Computed values

r2SCAN shifted to the HSE06 gap gives orthorhombic Hg2AgBS4 in Pmn21 a refractive index at long wavelengths of 2.71, an electronic permittivity of 7.33, a refractive index at 589 nm of 3.02, a birefringence at long wavelengths of 0.145, a birefringence at 589 nm of 0.261 and an onset of direct absorption at 1 per μm of 1.71 eV.